Calculated properties

Formula  Space group  Functional  Result
barium copper bismuth antimonide (Ba₂Cu₂BiSb)  P4̄m2  BEEF-vdW  volume of the unit cell (Z = 2) 378.5 Å³; volume per atom 31.54 Å³
nickel niobium fluoride (NiNb₃F₁₈)  R32  r²SCAN+rVV10  volume of the unit cell (hexagonal axes, Z = 3) 851.4 Å³; volume per atom 12.90 Å³
magnesium beryllium oxide (Mg₂BeO₃)  Cc  HSEsol+SOC  volume of the unit cell (Z = 4) 234.2 Å³; volume per atom 9.757 Å³
BaSnTeS  P4mm  r²SCAN+rVV10  volume of the unit cell 137.9 Å³; number of formula units Z 1
Ni3Si  Pm-3m  DFT-PBE  volume of the unit cell (Z = 1) 43.12 Å³
potassium lithium vanadium chloride (K₂LiVCl₆)  C2/m  r²SCAN+U+rVV10  volume of the unit cell 477.4 Å³; number of formula units Z 2
ScHfNi4Al2  P-6m2  TM  volume of the unit cell (8 atoms) 112.9 Å³
CdBe₄S₂Se₃  I4̄m2  DFT-r2SCAN  volume of the unit cell (20 atoms) 360.3 Å³
orthorhombic Ti₃Sn  -  r²SCAN+rVV10  volume of the unit cell 285.8 Å³; number of atoms in the cell 16
Ag5BiO5  C2/m  DFT-r2SCAN  volume of the unit cell 320.5 Å³; number of formula units Z 2
CO2  Pna21  DFT-PBEsol  volume of the unit cell (Z = 4) 91.09 Å³
cesium zinc phosphide (CsZnP)  P6₃/mmc  MACE-MPA-0 (machine-learned potential)  volume of the unit cell (6 atoms) 178.9 Å³
In2GeO  I-42d  DFT-r2SCAN  volume of the unit cell (16 atoms) 347.4 Å³
cubic perovskite CsHgF₃  -  DFT-r2SCAN  volume of the unit cell 96.45 Å³; number of atoms in the cell 5; volume per atom 19.29 Å³
Rb4Ta3NbO12  Im-3m  DFT-r2SCAN  volume of the unit cell 525.4 Å³; number of atoms in the cell 40; volume per atom 13.13 Å³
Ge4Te3Se  R3m  DFT (LDA)  volume of the unit cell (hexagonal axes, 24 atoms) 601.9 Å³
H2InI5  P1  r²SCAN+D3(BJ)  volume of the unit cell (8 atoms) 290.4 Å³; volume per atom 36.30 Å³
HgZnSe2  Cm  WC  volume of the unit cell 420.0 Å³; number of formula units Z 4
hafnium molybdenum gallium carbide (HfMo₃Ga₂C₂)  P3m1  DFT-PBEsol  volume of the unit cell (Z = 1) 109.1 Å³
ferroelectric LiTaO3  R3c  PET-OMat-S+D3(BJ) (machine-learned potential)  volume of the unit cell (hexagonal axes, 30 atoms) 316.3 Å³
ThSeF2  Pmmn  DFT-r2SCAN  volume of the unit cell (8 atoms) 138.8 Å³
gold gallium telluride (AuGaTe₂)  I4̄2d  TM  volume of the unit cell 471.0 Å³; number of atoms in the cell 16
antiperovskite Ti₃TlC  -  PET-OMat-S (machine-learned potential)  volume of the unit cell (Z = 1) 77.19 Å³; volume per atom 15.44 Å³
yttrium rhenium oxide (Y₂Re₂O₇)  Fd3̄m  DFT-r2SCAN  volume of the unit cell (Z = 8) 1076 Å³
intermetallic Ca₄CdPb₂  R3̄m  DFT-PBEsol  volume of the unit cell (hexagonal axes) 654.8 Å³; number of atoms in the cell 21; volume per atom 31.18 Å³
PtPd2NiGe4  Pm  DFT-PBE  volume of the unit cell (Z = 1) 127.7 Å³
Mg4Sb2O  I4/mmm  DFT-PBEsol  volume of the unit cell 267.4 Å³; number of atoms in the cell 14; volume per atom 19.10 Å³
In₂Ga₃As₂Sb₃  Imm2  PET-OMAD-S+D3(BJ) (machine-learned potential)  volume of the unit cell 548.4 Å³; number of formula units Z 2
B1 lithium chloride  -  DFT-PBEsol  volume of the unit cell (Z = 4) 129.6 Å³
magnesium manganese tin chloride (MgMnSnCl₆)  P3̄1c  r²SCAN+U+rVV10  volume of the unit cell 441.7 Å³; number of atoms in the cell 18
TaNb₂Te₆H₃  Cm  r²SCAN+D3(BJ)  volume of the unit cell (24 atoms) 489.7 Å³
intermetallic HfNiPd₆  P4/mmm  DFT-r2SCAN  volume of the unit cell (8 atoms) 120.3 Å³; volume per atom 15.04 Å³